Calculated properties

Compound & Space group & Case & Theory & Result \\
\hline
Ag2B2SeTe3 & C2 & +3% biaxial strain in the (001) plane, other dimensions held & PET-OMat-S (machine-learned potential) & E_strained − E_unstrained 14.83 meV per atom; average in-plane stress (tensile positive) 3.231 GPa \\
M'-TaLuO₄ & - & -2.4% biaxial strain parallel to (100) & GGA-PBEsol & E_strained − E_unstrained 12.35 meV per atom; average in-plane stress (tensile positive) -7.281 GPa \\
Ge & P43212 & +3% biaxial strain in the (001) plane, other dimensions held & SevenNet-0 (machine-learned potential) & E_strained − E_unstrained 11.47 meV per atom; average in-plane stress (tensile positive) 2.665 GPa \\
monoclinic Au₂RbK₂CsP₂ & Pm & +2% (001) biaxial strain, out-of-plane dimension fixed & GGA-PBEsol & E_strained − E_unstrained 3.072 meV per atom; average in-plane stress (tensile positive) 0.781 GPa \\
hexagonal Hg₃S₂Se & P6₃mc & +1% biaxial strain parallel to (0001) & HSE06 & E_strained − E_unstrained 1.578 meV per atom; average in-plane stress (tensile positive) 0.948 GPa \\
cotunnite HfO₂ & Pnma & -1.2% biaxial strain parallel to (001) & LDA & E_strained − E_unstrained 4.362 meV per atom; average in-plane stress (tensile positive) -6.287 GPa \\
orthorhombic CdSr₂O₃ & Imm2 & +0.8% biaxial strain parallel to (001) & GGA-PBEsol & E_strained − E_unstrained 1.161 meV per atom; average in-plane stress (tensile positive) 1.480 GPa \\
rhombohedral GdKTe₂ & R3̄m & under uniaxial strain of -0.8% in the [0001] direction & PET-OMat-S (machine-learned potential) & E_strained − E_unstrained 0.244 meV per atom; tension-positive uniaxial stress -0.255 GPa \\
Ga4TeSe3 & P63mc & +1.5% uniaxial strain along [1-100] & rev-vdW-DF2 & E_strained − E_unstrained 1.205 meV per atom; tension-positive uniaxial stress 1.061 GPa \\
K2CdSnS4 & C2 & +1.6% uniaxial strain along [010] & GGA-PBEsol & E_strained − E_unstrained 0.180 meV per atom; tension-positive uniaxial stress 0.130 GPa \\
R-Nb₂O₅ & - & shear strain of +1.8% between the [010] and [001] directions & r²SCAN & E_strained − E_unstrained 0.755 meV per atom; τ_shear 0.953 GPa \\
LaZn3Al & I4mm & +0.8% uniaxial strain along [110] & PET-OMat-S (machine-learned potential) & E_strained − E_unstrained 0.309 meV per atom; tension-positive uniaxial stress 0.601 GPa \\
YWN3 & R3c & -1% uniaxial strain along [11-20] & PET-OMat-S+D3(BJ) (machine-learned potential) & E_strained − E_unstrained 0.681 meV per atom; tension-positive uniaxial stress -1.953 GPa \\
hexagonal Zn₂Rh₃Ba & P6/mmm & -1.2% biaxial strain parallel to (0001) & PET-OMat-S (machine-learned potential) & E_strained − E_unstrained 3.034 meV per atom; average in-plane stress (tensile positive) -2.213 GPa \\
orthorhombic SnCr₂Nb₆ & Imm2 & +3% (001) biaxial strain, out-of-plane dimension fixed & PET-MAD-S 1.6 (machine-learned potential) & E_strained − E_unstrained 29.18 meV per atom; average in-plane stress (tensile positive) 8.779 GPa \\
rhombohedral Al₂ScCNO & R3̄m & under uniaxial strain of +1.5% in the [112̄0] direction & SevenNet-l3i5+D3(BJ) (machine-learned potential) & E_strained − E_unstrained 2.122 meV per atom; tension-positive uniaxial stress 4.100 GPa \\
rhombohedral Al₂O₃ & R3m & +2.4% biaxial strain parallel to (101̄0) & rigid-ion Morse (force field) & E_strained − E_unstrained 8.669 meV per atom; average in-plane stress (tensile positive) 6.278 GPa \\
trigonal Bi₅SbS₄Te₅ & P3m1 & -1% biaxial strain parallel to (0001) & PET-OMat-S+D3(BJ) (machine-learned potential) & E_strained − E_unstrained 1.072 meV per atom; average in-plane stress (tensile positive) -0.562 GPa \\
monoclinic LaCN₂Cl & P2₁/m & -2.4% biaxial strain parallel to (001) & revTPSS & E_strained − E_unstrained 12.39 meV per atom; average in-plane stress (tensile positive) -5.171 GPa \\
Cd3Zn3S2Se4 & P3m1 & +0.8% uniaxial strain along [1-100] & r²SCAN & E_strained − E_unstrained 0.283 meV per atom; tension-positive uniaxial stress 0.461 GPa \\
trigonal Ti₂N & P3̄m1 & shear strain of +2.4% between the [112̄0] and [11̄00] directions & GFN1-xTB (tight binding) & E_strained − E_unstrained 1.997 meV per atom; τ_shear 2.179 GPa \\
full-Heusler AlFe₂Nb & - & +1% biaxial strain parallel to (110) & LDA & E_strained − E_unstrained 3.291 meV per atom; average in-plane stress (tensile positive) 4.520 GPa \\
tetragonal SnIn₂S & I4̄2d & -0.75% biaxial strain parallel to (001) & PET-OMat-S (machine-learned potential) & E_strained − E_unstrained 0.503 meV per atom; average in-plane stress (tensile positive) -0.338 GPa \\
monoclinic Sc₂Te₂Se & Cc & shear strain of +3% between the [010] and [001] directions & GGA-PBEsol & E_strained − E_unstrained 2.674 meV per atom; τ_shear 1.047 GPa \\
CsAcSe2 & P63/mmc & +1.6% biaxial strain in the (11-20) plane, other dimensions held & r²SCAN & E_strained − E_unstrained 4.307 meV per atom; average in-plane stress (tensile positive) 1.067 GPa \\
rhombohedral FeV₃Nb₂ & R3̄m & +1.6% biaxial strain parallel to (0001) & SevenNet-0 (machine-learned potential) & E_strained − E_unstrained 4.799 meV per atom; average in-plane stress (tensile positive) 3.305 GPa \\
kesterite SnZnCu₂S₄ & - & under uniaxial strain of -3.6% in the [110] direction & vdW-DF2 & E_strained − E_unstrained 6.502 meV per atom; tension-positive uniaxial stress -2.549 GPa \\
8H-SiC & P6₃mc & under uniaxial strain of +3% in the [11̄00] direction, other dimensions fixed & Tersoff (force field) & E_strained − E_unstrained 13.61 meV per atom; tension-positive uniaxial stress 13.79 GPa \\
monoclinic AlGaB₂N₄ & Pm & +1.5% biaxial strain parallel to (010) & LAK & E_strained − E_unstrained 7.087 meV per atom; average in-plane stress (tensile positive) 9.887 GPa \\
trigonal Hg₂Cd₃MgS₆ & P3m1 & under uniaxial strain of -0.8% in the [112̄0] direction & GGA-PBEsol & E_strained − E_unstrained 0.237 meV per atom; tension-positive uniaxial stress -0.385 GPa \\
cubic Mn₄MoTi & F4̄3m & +1.6% biaxial strain parallel to (001) & MACE-MPA-0 (machine-learned potential) & E_strained − E_unstrained 4.591 meV per atom; average in-plane stress (tensile positive) 3.610 GPa \\
SiS & Cmc21 & +3% biaxial strain in the (010) plane & r2SCAN+D3(BJ) & E_strained − E_unstrained 15.62 meV per atom; average in-plane stress (tensile positive) 3.681 GPa \\